Calculated properties

r2SCAN with HSE06 band edges predicts that a H interstitial in spurrite Ca5Si2O8(CO3) (remark: further charges may be stable) has a (+/-) thermodynamic transition level above the valence band edge of 4.05 eV and a (+/-) thermodynamic transition level below the conduction band edge of 2.34 eV. LDA predicts that Ti3MoSi2 (P4/mmm, tetragonal) has a N(E) within ~0.2 eV of EF of 0.728 states/eV per atom. r2SCAN+rVV10 with HSE06 band edges gives ScRh3(110) on CaPdF6(01-12) (remark: this method failed a lab check: a barrier's change between two metals on one substrate) an electron barrier height of 1.17 eV and a hole barrier height of 3.27 eV. r2SCAN gives UFe2Ge2 (I4/mmm) a zz component of the Fe electric-field-gradient tensor in its principal axis system of -1.03 ×10²¹ V/m², a quadrupole asymmetry parameter for iron of 0.00, a zz component of the Ge electric-field-gradient tensor in its principal axis system of 7.34 ×10²¹ V/m², a quadrupole asymmetry parameter for germanium of 0.00, a magnitude of the Ge quadrupole coupling constant of 34.8 MHz and a maximum germanium nuclear quadrupole resonance (NQR) frequency of 5.79 MHz. PBEsol predicts that the (11-23) surface of Hf2NiGa3 (R-3m, rhombohedral) (non-spin-polarized) has a workfunction of 4.2 eV. PBEsol gives BaSrGe (F-43m, cubic) a bulk modulus B0 of 25 GPa. r2SCAN predicts that VFeZn (I4mm) has a g(EF) of 0.69 per eV per atom. r2SCAN predicts that InAl4SbAs4 (Imm2) (+0.5% biaxial strain in the (001) plane) has a lowest zone-centre optic mode frequency (negative when imaginary) of 54.96 cm⁻¹, a direction-averaged optical dielectric constant of 9.372 and a directionally averaged long-wavelength refractive index of 3.061. r2SCAN+U gives MgNi2IrO6 (R3, rhombohedral) an rms displacement of Mg along c at 298 K of 0.074 Å, an rms displacement of Mg perpendicular to c at 298 K of 0.070 Å, an rms displacement of Ni along c at 298 K of 0.066 Å, an rms displacement of Ni perpendicular to c at 298 K of 0.062 Å, an rms displacement of Ir along c at 298 K of 0.052 Å and an rms displacement of Ir perpendicular to c at 298 K of 0.050 Å. GW (G0W0@HSE06) gives NH4NaLi2Lu3Be2F17 (R3, rhombohedral) (start: HSE06) a calculated Eg of 11.7 eV. r2SCAN predicts that a neutral C interstitial in Y2AuIn8 (P4/mmm, tetragonal) (33-site supercell) has a maximum host-atom displacement of 0.096 Å. mBEEF predicts that BaAuGa (Pnma, orthorhombic) (remark: doubtful: it includes the strain energy of another functional's geometry) has a formation enthalpy of -0.7 eV/atom. r2SCAN with HSE06 band edges predicts that Cr on Sc's site in ScGeSbO6 (P42nm) (in the growth that favours it most) (remark: further charges may be stable; Its formation energy is below zero at every Fermi level, so either the crystal takes up this defect in bulk, or a competing phase that would limit it isn't listed) has an E_form (EF at midgap) of -0.31 eV. r2SCAN+rVV10 predicts that BaTa2S6 (C2/m, monoclinic) (remark: has imaginary modes; without LO-TO splitting) has a highest-frequency Γ mode without LO–TO splitting of 442 cm⁻¹. PBEsol gives TiAgCuSn (F-43m, cubic) (lattice fixed to that of TiRhCuSn) (remark: doubtful) a total magnetic moment per atom of 0.0 Bohr magnetons per atom. r2SCAN gives Dion–Jacobson rubidium calcium niobate a Rb 4p orbital occupancy per atom of 6.0, a DOS-weighted average of E − E_VBM over occupied Rb 4p states of -9.24 eV, a Nb 4d orbital occupancy per atom of 2.6, a DOS-weighted average of E − E_VBM over occupied Nb 4d states of -3.83 eV, an O 2p orbital occupancy per atom of 5.0 and a DOS-weighted average of E − E_VBM over occupied O 2p states of -2.35 eV. r2SCAN with HSE06 band edges predicts that interstitial Be in ordered BeTe0.6Se0.4 (I-4m2, tetragonal) (under the most favorable growth conditions for the defect) (remark: further charges may be stable) has an E_form (EF at midgap) of 3.57 eV. r2SCAN+U gives Ca2HfVO6 (P2_1/c, monoclinic) a formation energy relative to the convex hull of 26 meV/atom, a density of 5.74 g/cm^3 and a formation energy per atom including spin-orbit coupling of -3.317 eV/atom. r2SCAN gives Ni5Ir2GaSi2 (P4/mbm) an ωp of 2.40 eV, a root-mean-square Fermi velocity of 1.89 ×10⁵ m/s, a bulk resistivity × electron mean free path of 18.3 ×10⁻¹⁶ Ω m², a min. plasma freq. of 1.78 eV, a max. plasma freq. of 2.66 eV and a ρλ product along the best axis of 15.5 ×10⁻¹⁶ Ω m². r2SCAN gives a neutral Ba vacancy in hexagonal BaAl2O4 (P63) (site 6c at 0.01 0.5 0.01, Ba-rich) an E_f (unrelaxed) of 11.30 eV and a ΔM_tot of 2 μB. r2SCAN gives ZnPbSn2S2Se2 (P2/m, monoclinic) a formation enthalpy of -0.4 eV/atom. r2SCAN gives CuAu14Sb (Amm2, orthorhombic) a g(EF) of 0.33 per eV per atom. r2SCAN gives La2RuSn4 (Amm2, orthorhombic) a reflectance at a wavelength of 450 nm of 47 %, a reflectance at a wavelength of 550 nm of 49 %, a reflectance at a wavelength of 633 nm of 51 % and a reflectance at a wavelength of 650 nm of 51 %. r2SCAN+U+rVV10 gives Ra2MnCl6 (P2_1/c, monoclinic) (calculated at 300 K) a heat-carrier mean free path (median) of 26 nm, a median speed of heat-carrying phonons of 1.6 km s⁻¹ and a thermal-conductivity-weighted median phonon lifetime of 15 ps.